Computed values

orthorhombic F$_3$I (space group Cmc2$_1$); r2SCAN+rVV10 (remark: doubtful); unit cell volume (Z = 4): 264.4 Å³; volume per atom: 16.52 Å³
GaSb-I; DFT (PBEsol); unit cell volume (8 atoms): 228.4 Å³
tetragonal Sc-In compound Sc$_2$In$_3$ (space group P4/m); DFT-LDA; volume of the conventional unit cell: 210.8 Å³; number of formula units Z: 2; volume per atom: 21.08 Å³
rhombohedral magnesium cadmium selenide (MgCdSe$_2$) (space group R3m); RPBE; volume of the unit cell (hexagonal axes): 360.4 Å³; number of atoms in the cell: 12
monoclinic radium molybdenum oxide (Ra$_3$MoO$_6$) (space group C2/m); r2SCAN meta-GGA; volume of the conventional unit cell (20 atoms): 360.0 Å³; volume per atom: 18.00 Å³
Zr3NbMo2N6 (space group Cm); r2SCAN meta-GGA; unit cell volume (24 atoms): 275.8 Å³
ramsdellite O$_2$Ti; vdW-DF-cx; unit cell volume (Z = 4): 134.2 Å³
B2NP (space group Pmc21); PET-OMat-S (machine-learned potential); volume of the unit cell: 69.55 Å³; number of formula units Z: 2; volume per atom: 8.693 Å³